{"compound": "VRh₂Ir", "space_group": "Amm2", "system": "193Ir Mössbauer spectrum", "method": "r²SCAN", "iridium isomer shift referenced to metallic iridium [mm/s]": 1.06}
{"compound": "La₉Sb₅O₅", "space_group": "P4/n", "system": "121Sb Mössbauer spectrum", "method": "r2SCAN+rVV10", "site-averaged isomer shift δ_IS (rel. to InSb) [mm/s]": 1.32}
{"compound": "β-MgPd3", "space_group": "Pm-3m", "method": "r²SCAN", "root-mean-square displacement of Mg along one axis at 0 K [angstrom]": 0.057, "root-mean-square displacement of Pd along one axis at 0 K [angstrom]": 0.038}
{"compound": "YIr₂O₆", "space_group": "P-31m", "method": "r2SCAN + spin-orbit coupling", "orbital moment μ_L of Ir for spins parallel to the c axis [Bohr magnetons]": 0.158, "m_orb(Ir) for M ∥ [1 −1 0] [Bohr magnetons]": 0.211}
{"compound": "C₁₂H₁₂N₂O₂S", "space_group": "P-1", "method": "r2SCAN + spin-orbit coupling", "valence-band spin splitting [meV]": 0.00, "spin-splitting parameter α of the valence band [eV Å]": 0.00, "SOC-induced conduction-band spin splitting [meV]": 0.00, "spin-splitting coefficient α for conduction electrons [eV Å]": 0.00}
{"compound": "crystalline Ag–a-ZrO₂ interface, with 4.5 interfacial O atoms per nm²", "method": "r2SCAN with HSE06 band edges", "remark": "a learned potential made the glass; doubtful", "Schottky barrier to the valence band [eV]": 1.747}
{"compound": "CaCuSb", "space_group": "P6₃/mmc", "system": "holes", "method": "HSE06 + spin-orbit coupling", "maximum S²σ/τ at room temperature for abs(S) ≥ 100 μV/K [×10¹⁰ W/(m K² s)]": 1.7}
{"compound": "Mg₂HfZr₂", "space_group": "I4/mmm", "method": "r²SCAN", "width of the hyperbolic region [eV]": 0.00, "mean imaginary part of the interband dielectric function from 800 to 2500 nm": 44}
{"compound": "C₈H₉CoNO₆", "space_group": "P-1", "method": "r2SCAN+rVV10", "ΔE_hull [meV atom⁻¹]": 127, "crystal binding energy relative to isolated atoms [eV/atom]": 5.00, "mass per unit volume [g/cm³]": 2.01}
{"compound": "ErBO3", "space_group": "P-1", "method": "the Bethe-Salpeter equation (on r2SCAN's bands)", "S_1 exciton binding energy (BSE) [eV]": 0.996, "singlet–triplet energy gap ΔE_ST [meV]": 72.4, "first bright exciton's oscillator strength in its most strongly absorbed polarisation [per nm³]": 0.5, "total oscillator strength of the lowest bright exciton [per nm³]": 0.17, "energy spacing from the lowest singlet exciton (S_1) to the first nondark one [meV]": 185, "splitting between the lowest singlet and the lowest bright exciton [meV]": 185}
{"compound": "Hf", "space_group": "P63/mmc", "measured": "Hf (hcp, P63/mmc): electron–phonon coupling constant = 0.41 (by McMillan's formula, from Tc and Debye temperature with mu* = 0.17)", "method": "PBEsol + spin-orbit coupling", "ħΩ_p [eV]": 4.4, "root-mean-square Fermi velocity [×10⁶ m/s]": 0.37, "spin-summed Fermi-level DOS [per eV per atom]": 1.19, "electron-phonon interaction constant λ_el-ph": 0.89, "transport electron-phonon coupling constant": 0.94, "phonon energy at which the cumulative transport electron-phonon coupling reaches half its total [meV]": 11}
{"compound": "W7Cr6", "space_group": "R-3m", "method": "MACE-MPA-0 (machine-learned potential)", "remark": "without LO-TO splitting", "highest Γ-point phonon frequency [1/cm]": 237}
{"compound": "K₃MnBr₅", "space_group": "I4/mcm", "method": "HSE06", "largest unsigned sphere-projected magnetic moment among manganese sites [Bohr magnetons]": 4.39}
{"compound": "Bi2O2(SeO4)", "space_group": "Ccce", "system": "holes", "method": "r2SCAN + spin-orbit coupling", "thermoelectric power (TEP) at 900 K with doping of 1e+18 per cubic centimetre [μV K⁻¹]": 788, "thermoelectric power (TEP) at 900 K with doping of 1e+19 per cubic centimetre [μV K⁻¹]": 590, "thermoelectric power (TEP) at 900 K with doping of 1e+20 per cubic centimetre [μV K⁻¹]": 392, "thermoelectric power (TEP) at 900 K with doping of 1e+21 per cubic centimetre [μV K⁻¹]": 196}
{"compound": "(H₃O)Cl·5H₂O", "space_group": "Pbcm", "method": "r2SCAN+rVV10", "ΔE_hull [meV atom⁻¹]": 2, "crystal binding energy relative to isolated atoms [eV/atom]": 3.49, "mass per unit volume [g/cm³]": 1.42}
{"compound": "CaAl₂SiN₄", "space_group": "Pmn2₁", "method": "r²SCAN", "elastic stiffness C44 [GPa]": 72.0, "elastic stiffness C55 [GPa]": 118, "elastic stiffness C66 [GPa]": 109}
{"compound": "Ta₄Pt₅Ge₅", "space_group": "P2₁2₁2₁", "method": "r²SCAN", "average volume per atom [Å^3/atom]": 16.7}
{"compound": "BaSrLaBiO₆", "space_group": "Pc", "system": "temperature: 300 K", "method": "r²SCAN", "median mean free path of heat carriers [nm]": 18, "median group velocity v_g of the heat carriers [km s⁻¹]": 2.4, "median phonon scattering time for heat-carrying modes [ps]": 6.4}
{"compound": "ZnIn2Se4", "space_group": "P-42m", "system": "+2% biaxial strain in the (001) plane, other dimensions held", "measured": "unstrained ZnIn2Se4 (thiogallate, I-4): band gap = 1.74 eV (300 K, indirect, optical)", "method": "evGW0@PBEsol", "calculated bandgap [eV]": 1.66}
{"compound": "Ti5B6", "space_group": "Cmmm", "method": "r²SCAN", "direction-averaged coefficient of linear thermal expansion (CLTE) at room temperature [ppm/°C]": 5.8, "average linear thermal expansion coefficient between 300 and 1000 K [ppm/°C]": 7.6, "mean linear CTE at room temperature (full QHA) [ppm/°C]": 5.9, "electronic contribution to the thermal expansion coefficient [ppm/°C]": 0.1, "mean Gruneisen coefficient γ(300 K)": 1.34, "thermal pressure slope α_V·K_T at room temperature [MPa/K]": 3.8}
{"compound": "Ca₃RuN₃", "space_group": "P6₃/m", "method": "r²SCAN", "magnitude of C_Q(Ru) [MHz]": 44.2, "maximum ruthenium nuclear quadrupole resonance (NQR) frequency [MHz]": 12.9, "nitrogen electric field gradient (V_zz) [×10²¹ V/m²]": -2.93, "electric field gradient asymmetry η at the nitrogen nucleus": 0.49, "magnitude of C_Q(N) [MHz]": 1.45, "maximum nitrogen nuclear quadrupole resonance (NQR) frequency [MHz]": 1.26}
{"compound": "InCrBr3", "space_group": "P21/c", "method": "r2SCAN+U+rVV10", "magnitude of C_Q(Cr) [MHz]": 20.7, "maximum chromium nuclear quadrupole resonance (NQR) frequency [MHz]": 10.3}
{"compound": "C₁₁H₉CuIN₃O", "space_group": "P-1", "method": "r2SCAN+rVV10", "average volume per atom [Å^3/atom]": 11.7}
{"compound": "Ta3Mo", "space_group": "P4/nmm", "method": "r²SCAN", "CIE L*": 77, "a* (CIELAB colour)": 0.00, "CIE b*": 1, "CIE 1976 a,b chroma": 1}
{"compound": "lapieite (CuNiSbS₃)", "method": "r²SCAN", "copper electric field gradient (V_zz) [×10²¹ V/m²]": 1.91, "electric field gradient asymmetry η at the copper nucleus": 0.24, "magnitude of C_Q(Cu) [MHz]": 10.2, "maximum copper nuclear quadrupole resonance (NQR) frequency [MHz]": 5.13, "nickel electric field gradient (V_zz) [×10²¹ V/m²]": -8.90, "electric field gradient asymmetry η at the nickel nucleus": 0.24}
{"compound": "β-trisilicon tetranitride", "space_group": "P6₃/m", "system": "Hf(Si)-v(Si) associate", "method": "PBE0", "remark": "the host may rearrange around Hf_Si–v_Si(-1); the host may rearrange around Hf_Si–v_Si(-2); Hf_Si–v_Si can rearrange into a lower defect", "(-1/-2) defect level above the top of the valence band [eV]": 2.07}
{"compound": "PbVWO₆", "space_group": "C2", "method": "r2SCAN+U shifted to the HSE06 gap", "RI at 589 nm (27° from the c axis)": 2.28, "n_b(589 nm)": 2.39, "n(589 nm) at 29° from the a axis": 2.52}
{"compound": "AlPt2In", "space_group": "Pmm2", "method": "PBEsol", "remark": "without LO-TO splitting", "highest Γ-point phonon frequency [1/cm]": 314}
{"compound": "Ti₅NbC₃", "space_group": "C2/m", "method": "r²SCAN", "bulk elastic modulus [GPa]": 167}
{"compound": "K3TcO4", "space_group": "Pmn21", "method": "r2SCAN + spin-orbit coupling", "valence-band spin splitting [meV]": 0.00, "SOC-induced conduction-band spin splitting [meV]": 0.00}
{"compound": "Ba₂Au₃Sn", "space_group": "Imm2", "method": "r²SCAN", "unscreened Drude ħω_p [eV]": 2.81, "smallest eigenvalue of the unscreened plasma frequency tensor [eV]": 2.30, "quasi-static Q_LSPR (−ε_1/ε_2) at 633 nm": 0.13, "solar absorptance α_s (opaque) [%]": 49, "T_vis of a 10 nm film [%]": 38, "width of the hyperbolic region [eV]": 0.00}
{"compound": "LuCuAs₂ (100)", "space_group": "P4/nmm", "system": "9.5 Å thick film", "method": "mBEEF", "work function φ [eV]": 4.63}